rhombohedral ordered CdS<sub>0.5</sub>Se<sub>0.25</sub>Te<sub>0.25</sub> (No. 160) by HSE06 → volume of the conventional unit cell (hexagonal axes) 687.3 Å³, number of atoms in the cell 24
rhombohedral Ga<sub>2</sub>NP (No. 160) by r2SCAN-L → unit cell volume (hexagonal axes) 377.7 Å³, number of atoms in the cell 24
HfZn (P4/nmm) by SOGGA → cell volume 69.91 Å³, number of formula units Z 2
orthorhombic LaPt (No. 63) by r2SCAN → unit cell volume (8 atoms) 202.4 Å³, volume per atom 25.30 Å³
GaIn4As3P2 (R3m) by GFN1-xTB (tight binding) → volume of the conventional unit cell (hexagonal axes) 786.9 Å³, number of formula units Z 3
LaMgPS (R-3m) by r2SCAN → volume of the unit cell (hexagonal axes, 24 atoms) 590.1 Å³, volume per atom 24.59 Å³
Mg5InGa (P4/mmm) by PBEsol → cell volume 156.3 Å³, number of formula units Z 1
Pb2GeSe3 (C2/m) by r2SCAN → unit cell volume 325.2 Å³, number of formula units Z 2
Nb2Cd3SbP3 (R3m) by PBEsol → volume of the conventional unit cell (hexagonal axes) 616.2 Å³, number of atoms in the cell 27
orthorhombic Ti<sub>5</sub>Rh<sub>6</sub>Cu (No. 71) by r2SCAN → cell volume V (Z = 2) 345.4 Å³, volume per atom 14.39 Å³
B2 CaCd (Pm-3m) by PBEsol → volume of the conventional unit cell (2 atoms) 53.58 Å³
cubic Sr<sub>2</sub>ZrPdO<sub>6</sub> (No. 225) by PET-OMat-S (machine-learned potential) → cell volume (40 atoms) 533.7 Å³
rhombohedral dithallium oxide (No. 166) by r2SCAN → volume of the conventional unit cell (hexagonal axes, Z = 6) 430.4 Å³
half-Heusler ZrPtSn by MACE-MPA-0+D3(BJ) (machine-learned potential) → volume of the unit cell 255.7 Å³, number of atoms in the cell 12
orthorhombic LaAuO<sub>3</sub> (No. 57) by r2SCAN → unit cell volume (Z = 4) 302.6 Å³
tetragonal ScAu<sub>2</sub> (No. 139) by r2SCAN → unit-cell volume (Z = 2) 109.8 Å³, volume per atom 18.30 Å³